Computed values

DFT-r2SCAN run on HfTiCl2 (R3m), wavelength: 633, thickness: 10 finished: reflectance at 633 nm = 34 %, plasmonic quality −ε1/ε2 at 633 nm = 0.00, lightness L* = 69, redness a* = -9, yellowness b* = 0.00, chroma C* = 9